Simulation summary

formula, symmetry, system, theory, result
Co₂NiPtN, P4/mmm, -, r2SCAN + spin-orbit coupling, orbital magnetic moment of platinum with spins along [110] 0.109 μB; orbital magnetic moment of nitrogen with spins along [110] 0.002 μB
Si(110) (Fd-3m) on LaCrO₃(001) (Pnma), -, -, r2SCAN+rVV10, interface separation energy 2.10 J/m^2; closest atomic contact across the interface 1.72 Å; interfacial dipole energy 1.42 eV
copper metavanadate, P-1, "uniaxial ε_[001] = +1%, ε⊥ = 0", DFT-r2SCAN, lowest ω_opt(Γ) (< 0 if imaginary) 104.5 cm⁻¹
ordered Sc₀.₂₅In₀.₂₅Al₀.₅N, P4/mmm, at the lattice parameters of ScInGa₂N₄, DFT-r2SCAN, mean nearest-neighbor separation 2.213 Å; ⟨d⟩ from the Al site to its 6 NNs 2.220 Å